Computed values

Al6CoSi2 (P-62m, No. 189) by DFT-r2SCAN => mean atoms-in-molecules (AIM) charge on Co -4.53 e, mean atoms-in-molecules (AIM) charge on Al 1.61 e, mean atoms-in-molecules (AIM) charge on Si -2.56 e
VPt6In (P4/mmm) by DFT-r2SCAN => size of the In NMR quadrupolar coupling CQ 46.1 MHz, frequency of the uppermost In NQR line 7.69 MHz
HfN4Sc2Zr (P2/m, No. 10) by DFT-r2SCAN => enthalpy of formation -2.1 eV per atom
Rb2UPu2Se6 (C2/m) by DFT-HSE06 => calculated Eg^dir 1.85 eV
Co7W (Fm-3m, No. 225) by optB88-vdW => electronic DOS in a window of about ±0.2 eV centered on the Fermi energy 1.118 states/eV per atom, spin polarization near EF -46.82 %, highest spin magnetic moment among all atomic sites 1.775 μB
CdS2Y4(023) (Cmcm, No. 63) by DFT-PBEsol => specific surface energy 1.1 J/m2
Ge3V5(100) (I4/mcm, No. 140), terminated by V over Ge by DFT-r2SCAN => magnetization integrated within the sphere around each topmost V atom 1.57 μB
SSbSc2 (R-3m, No. 166) by DFT-r2SCAN => EFG asymmetry (S) 0.00, size of the S NMR quadrupolar coupling CQ 2.93 MHz, frequency of the uppermost S NQR line 1.46 MHz
F2TeTh (Pmmn, No. 59), -0.8% [001] uniaxial strain by Hartree-Fock (remark: without LO-TO splitting) => maximum zone-center phonon frequency (no LO-TO splitting) 389 cm^-1
Br3RbSc (P63/mmc, No. 194) by r²SCAN+rVV10 => volume per atom 31 Å³/atom
cadmium metastannate(010) (P21/m, No. 11), film thickness 6.5 Å by HSEsol (remark: doubtful: it includes the strain energy of another functional's geometry) => specific surface energy 1.2 J/m2
Cu2GeS4Sr (I-42m, No. 121) by DFT-r2SCAN => strontium electric field gradient (Vzz) 2.76 ×10²¹ V/m², EFG asymmetry (Sr) 0.00, size of the Sr NMR quadrupolar coupling CQ 20.3 MHz, frequency of the uppermost Sr NQR line 3.39 MHz, copper electric field gradient (Vzz) 5.31 ×10²¹ V/m², EFG asymmetry (Cu) 0.00
C14H8MnN8 (C2/c) by r²SCAN+rVV10 shifted to the HSE06 gap => direct absorption edge (α = 1 μm⁻¹) 4.58 eV, calculated offset of the absorption onset above the band gap 1.40 eV, direct absorption edge (α = 10 μm⁻¹) 4.98 eV, optical absorption coefficient for vertical transitions at a wavelength of 589 nm 0.00 per μm, ideal solar conversion efficiency of a 0.5 micron thick PV cell without phonon-assisted absorption 0.3 %
Cd4STe3 (Pmm2, No. 25) by r²SCAN+rVV10 => gravimetric heat capacity at constant volume (298 K) 0.223 J/g·K
Al4La (I4/mmm, No. 139) by DFT-r2SCAN => 5d-projected electron count per La site in the occupied bands 2.3, occupied La 5d band center relative to the Fermi level -2.43 eV, 4f-projected electron count per La site in the occupied bands 0.2, occupied La 4f band center relative to the Fermi level -1.31 eV, 3p-projected electron count per Al site in the occupied bands 2.1, occupied Al 3p band center relative to the Fermi level -3.46 eV
InPaTe4Tl2 (P2/m, No. 10) by r²SCAN+rVV10 => calculated band gap Eg 0.0 eV
AuIn5Sc6 (Cmmm, No. 65) by DFT-r2SCAN => 3d-projected electron count per Sc site in the occupied bands 1.9, occupied Sc 3d band center relative to the Fermi level -1.50 eV, 5d-projected electron count per Au site in the occupied bands 9.6, occupied Au 5d band center relative to the Fermi level -4.84 eV, 5s-projected electron count per In site in the occupied bands 1.2, occupied In 5s band center relative to the Fermi level -5.92 eV
AlS2Sn (R-3m, No. 166) by DFT-r2SCAN => electronic DOS in a window of about ±0.2 eV centered on the Fermi energy 0.162 states/eV per atom, average electron speed at the Fermi level 9.431 10⁵ m/s
AgO8ScSe2 (C2/m, No. 12), at T = 300 K by DFT-r2SCAN => cubic-to-harmonic force ratio in percent at classical thermal displacements 16
a-Hf0.55Sc0.45O1.78 by r²SCAN+rVV10 (remark: a learned potential made the glass) => vibrational specific heat (harmonic, T = 500 K) 0.421 J/g·K, vibrational specific heat (harmonic, T = 600 K) 0.435 J/g·K
KRhTe2 (R3m, No. 160) by SevenNet-l3i5 (machine-learned potential) => enthalpy of formation -0.6 eV per atom
dicalcium manganate (I4/mmm, No. 139) by r²SCAN+U => density of states effective mass for electrons 1.5 m0, conduction-band effective DOS at 300 K 4.8e+19 cm^-3, CB1–CB2 separation within the CBM spin channel 0.99 eV, effective mass of holes 1.7 m0, effective hole mass for density of states calculations 2.9 m0, effective density of states at the valence band edge at 300 K 1.2e+20 cm^-3
Pt3S5Te3Zr (P3m1, No. 156) by rVV10 => enthalpy of formation -0.6 eV per atom
C10H18Cu2N4O10 (P-1, No. 2) by r²SCAN+rVV10 => rate of change of the band gap with pressure -11.4 meV/GPa, calculated derivative of the band gap with respect to ln V 0.27 eV, calculated logarithmic volume derivative of the minimum direct bandgap -0.54 eV, volume scaling exponent of the magnetic moment 0.02, bulk modulus (K) 23.6 GPa